Computed values

We ran r²SCAN on Cr2 Si2 Y1 (space group I4/mmm) and found that its Cv (T = 50 K) is 18.0 J/(mol K), its Cv (T = 100 K) is 57.0 J/(mol K), its Cv (T = 200 K) is 97.0 J/(mol K), its Cv (T = 298 K) is 110.5 J/(mol K), its Cv (T = 600 K) is 121.0 J/(mol K) and its Cv (T = 1000 K) is 123.5 J/(mol K). We ran r2SCAN+rVV10 on pyrite-type CdSe2 and found that its Cv (T = 50 K) is 33.9 J/(mol K), its Cv (T = 100 K) is 56.7 J/(mol K), its Cv (T = 200 K) is 69.0 J/(mol K), its Cv (T = 298 K) is 72.0 J/(mol K), its Cv (T = 600 K) is 74.1 J/(mol K) and its Cv (T = 1000 K) is 74.7 J/(mol K). When Hg1 K2 O2 (space group I4/mmm) is calculated with r²SCAN, the Cv (T = 50 K) is 41.0 J/(mol K), the Cv (T = 100 K) is 76.0 J/(mol K), the Cv (T = 200 K) is 101.5 J/(mol K), the Cv (T = 298 K) is 111.5 J/(mol K), the Cv (T = 600 K) is 120.5 J/(mol K) and the Cv (T = 1000 K) is 123.0 J/(mol K). When PbSO3 (space group P21/m) is calculated with r²SCAN, the Cv (T = 50 K) is 33.0 J/(mol K), the Cv (T = 100 K) is 57.5 J/(mol K), the Cv (T = 200 K) is 79.5 J/(mol K), the Cv (T = 298 K) is 93.5 J/(mol K), the Cv (T = 600 K) is 113.0 J/(mol K) and the Cv (T = 1000 K) is 120.0 J/(mol K). We ran r²SCAN on Sr(NH2)2 (space group P21/c) and found that its Cv (T = 50 K) is 23.8 J/(mol K), its Cv (T = 100 K) is 51.1 J/(mol K), its Cv (T = 200 K) is 85.4 J/(mol K), its Cv (T = 298 K) is 102.9 J/(mol K), its Cv (T = 600 K) is 124.6 J/(mol K) and its Cv (T = 1000 K) is 139.3 J/(mol K). We ran r2SCAN+rVV10 on P2 Rb2 S6 (space group Immm) and found that its Cv (T = 50 K) is 85 J/(mol K), its Cv (T = 100 K) is 139 J/(mol K), its Cv (T = 200 K) is 192 J/(mol K), its Cv (T = 298 K) is 216 J/(mol K), its Cv (T = 600 K) is 239 J/(mol K) and its Cv (T = 1000 K) is 246 J/(mol K). When Ca1 O4 Ru1 (space group P-1) is calculated with r²SCAN, the Cv (T = 50 K) is 18.0 J/(mol K), the Cv (T = 100 K) is 52.2 J/(mol K), the Cv (T = 200 K) is 93.6 J/(mol K), the Cv (T = 298 K) is 114.6 J/(mol K), the Cv (T = 600 K) is 138.0 J/(mol K) and the Cv (T = 1000 K) is 145.2 J/(mol K). When Ba6 O1 P3 (space group Cmc21) is calculated with r2SCAN+rVV10, the Cv (T = 50 K) is 119 J/(mol K), the Cv (T = 100 K) is 188 J/(mol K), the Cv (T = 200 K) is 229 J/(mol K), the Cv (T = 298 K) is 240 J/(mol K), the Cv (T = 600 K) is 247 J/(mol K) and the Cv (T = 1000 K) is 249 J/(mol K). When Br1 Cs3 Mo2 O7 (space group P63/mmc) is calculated with r²SCAN, the Cv (T = 50 K) is 127 J/(mol K), the Cv (T = 100 K) is 186 J/(mol K), the Cv (T = 200 K) is 238 J/(mol K), the Cv (T = 298 K) is 264 J/(mol K), the Cv (T = 600 K) is 302 J/(mol K) and the Cv (T = 1000 K) is 315 J/(mol K). When Sn(PO4)F (space group Pnma) is calculated with r²SCAN, the Cv (T = 50 K) is 19.6 J/(mol K), the Cv (T = 100 K) is 50.4 J/(mol K), the Cv (T = 200 K) is 93.1 J/(mol K), the Cv (T = 298 K) is 118.3 J/(mol K), the Cv (T = 600 K) is 152.6 J/(mol K) and the Cv (T = 1000 K) is 165.2 J/(mol K). We ran r²SCAN on Cu1 In1 O5 P1 (space group Pnma) and found that its Cv (T = 50 K) is 24.0 J/(mol K), its Cv (T = 100 K) is 60.0 J/(mol K), its Cv (T = 200 K) is 109.6 J/(mol K), its Cv (T = 298 K) is 139.2 J/(mol K), its Cv (T = 600 K) is 176.8 J/(mol K) and its Cv (T = 1000 K) is 190.4 J/(mol K). We ran r²SCAN on InP3O9 (space group Cc) and found that its Cv (T = 50 K) is 35 J/(mol K), its Cv (T = 100 K) is 83 J/(mol K), its Cv (T = 200 K) is 157 J/(mol K), its Cv (T = 298 K) is 203 J/(mol K), its Cv (T = 600 K) is 273 J/(mol K) and its Cv (T = 1000 K) is 303 J/(mol K).